First-principles data

## Ca1 Cu2 Ga1 Ge1 (Imm2, orthorhombic), (010) face, 12.2 Å thick
DFT (PBEsol) results
density of electronic states g(E) within roughly 0.2 eV on either side of the Fermi level: 0.489 states/eV per atom

## C1 Ge2 Si2 (Imm2, orthorhombic), 4 GPa
r2SCAN+rVV10 results
density of electronic states g(E) within roughly 0.2 eV on either side of the Fermi level: 0.071 states/eV per atom

## Ag1 Sb1 Te2 (Amm2, orthorhombic), lattice fixed to that of AuSbTe2
DFT (LDA) results
density of electronic states g(E) within roughly 0.2 eV on either side of the Fermi level: 0.417 states/eV per atom
mean magnitude of the group velocity on the Fermi surface: 6.792 10⁵ m/s

## Ir5 P1 Zr1 (P4/mmm, tetragonal)
hybrid DFT (HSE06) results
density of electronic states g(E) within roughly 0.2 eV on either side of the Fermi level: 0.323 states/eV per atom
G_VRH: 154.3 GPa
isotropic Young's modulus in the Voigt–Reuss–Hill (VRH) scheme: 396.0 GPa
elastic stiffness constant C11: 480.5 GPa
elastic stiffness constant C12: 236.4 GPa
elastic stiffness constant C13: 192.6 GPa

## C1 Lu3 Sn1 (Pm-3m, cubic)
hybrid DFT (HSE06) results
density of electronic states g(E) within roughly 0.2 eV on either side of the Fermi level: 0.356 states/eV per atom

## Au2 Mg1 Sc3 (P4/mmm, tetragonal)
TPSS results
density of electronic states g(E) within roughly 0.2 eV on either side of the Fermi level: 0.949 states/eV per atom

## C54 TiGe2 (Fddd, orthorhombic)
DFT (LDA) results
density of electronic states g(E) within roughly 0.2 eV on either side of the Fermi level: 0.349 states/eV per atom

## Ir2CuZn (P4mm), (110) surface, 7.7 Å film
DFT (r2SCAN) results
density of electronic states g(E) within roughly 0.2 eV on either side of the Fermi level: 0.657 states/eV per atom

## As1 Hf1 P1 Zr1 (P-6m2, hexagonal)
hybrid DFT (HSE06) results
density of electronic states g(E) within roughly 0.2 eV on either side of the Fermi level: 0.206 states/eV per atom
G_VRH: 83.69 GPa
isotropic Young's modulus in the Voigt–Reuss–Hill (VRH) scheme: 210.1 GPa
elastic stiffness constant C11: 213.4 GPa
elastic stiffness constant C12: 99.11 GPa
elastic stiffness constant C13: 102.6 GPa

## Ag2 Cu1 S2 Se2 Si1 (C2, monoclinic)
vdW-DF3-opt2 results
density of electronic states g(E) within roughly 0.2 eV on either side of the Fermi level: 0.668 states/eV per atom

## Sr2Ge3Al5 (P-4m2)
DFT (r2SCAN) results
remark: doubtful
density of electronic states g(E) within roughly 0.2 eV on either side of the Fermi level: 0.362 states/eV per atom

## C1 Hf3 N3 Nb1 (Amm2, orthorhombic)
vdW-DF3-opt1 results
density of electronic states g(E) within roughly 0.2 eV on either side of the Fermi level: 0.316 states/eV per atom

## B2 HfIr
hybrid DFT (HSE06) results
density of electronic states g(E) within roughly 0.2 eV on either side of the Fermi level: 0.532 states/eV per atom
mean magnitude of the group velocity on the Fermi surface: 9.181 10⁵ m/s

## antiperovskite Lu3AlC (Pm-3m)
DFT (r2SCAN) results
density of electronic states g(E) within roughly 0.2 eV on either side of the Fermi level: 0.123 states/eV per atom

## S2 Sn1 Zn1, sheet, bilayer, parallel stacking, S over S
r2SCAN+rVV10 results
density of electronic states g(E) within roughly 0.2 eV on either side of the Fermi level: 0.239 states/eV per atom
interlayer binding energy Eb of the two sheets: 0.350 J/m²

## 1T-PtSe2 (P-3m1), +1.5% biaxial strain in the (0001) plane
rev-vdW-DF2 results
density of electronic states g(E) within roughly 0.2 eV on either side of the Fermi level: 0.286 states/eV per atom
mean magnitude of the group velocity on the Fermi surface: 4.537 10⁵ m/s
E_strained − E_unstrained: 5.003 meV/atom
mean in-plane normal stress in the tension-positive convention: 2.587 GPa

## Hf3ZrN2Te2 (P3m1)
DFT (r2SCAN) results
density of electronic states g(E) within roughly 0.2 eV on either side of the Fermi level: 0.387 states/eV per atom
G_VRH: 79.95 GPa
isotropic Young's modulus in the Voigt–Reuss–Hill (VRH) scheme: 203.4 GPa
elastic stiffness constant C11: 238.0 GPa
elastic stiffness constant C12: 91.25 GPa
elastic stiffness constant C13: 101.6 GPa

## Cu1 Pd1 Sc2 (P4/mmm, tetragonal), lattice fixed to that of Sc2PdAg
rMS-RPBEl results
density of electronic states g(E) within roughly 0.2 eV on either side of the Fermi level: 0.781 states/eV per atom
mean magnitude of the group velocity on the Fermi surface: 4.783 10⁵ m/s

## delafossite PdCoO2 (R-3m, rhombohedral), -0.8% biaxial strain parallel to (10-10)
r2SCAN+SOC results
density of electronic states g(E) within roughly 0.2 eV on either side of the Fermi level: 0.117 states/eV per atom
E_strained − E_unstrained: 2.024 meV/atom
mean in-plane normal stress in the tension-positive convention: -4.068 GPa

## Mo1 Ni1 Sn1 (P63/mmc, hexagonal), lattice fixed to that of NbNiSn
DFT (LDA) results
density of electronic states g(E) within roughly 0.2 eV on either side of the Fermi level: 1.351 states/eV per atom
largest local spin magnetic moment μ_spin: 0.000 μ_B

## Fe2 O1 Y1 (Imma, orthorhombic), -0.5% axial strain in the [010] direction
DFT (r2SCAN) results
density of electronic states g(E) within roughly 0.2 eV on either side of the Fermi level: 0.629 states/eV per atom
spin polarization near EF: 23.10 %
largest local spin magnetic moment μ_spin: 2.179 μ_B

## Cd5 S3 Se2 (Immm, orthorhombic)
vdW-DF3-opt1 results
density of electronic states g(E) within roughly 0.2 eV on either side of the Fermi level: 0.219 states/eV per atom

## Fe8 Sn1 (I4/mmm, tetragonal), (100) face, 11.3 Å thick
DFT (r2SCAN) results
density of electronic states g(E) within roughly 0.2 eV on either side of the Fermi level: 0.663 states/eV per atom
spin polarization near EF: -52.53 %
largest local spin magnetic moment μ_spin: 3.071 μ_B

## Ga2 O1 (P63mc, hexagonal)
DFT (PBEsol) results
density of electronic states g(E) within roughly 0.2 eV on either side of the Fermi level: 0.149 states/eV per atom